Zr₂Ir₆B (P4/mmm, #123); DFT (r2SCAN); states at the Fermi level 0.37 per eV per atom
Y2RhPt3Al4 (P-4m2); DFT (r2SCAN); absorption of a small sphere in water (400 to 700 nm) 24 μm²/μm³; absorption of a small sphere in water (700 to 1350 nm) 5.7 μm²/μm³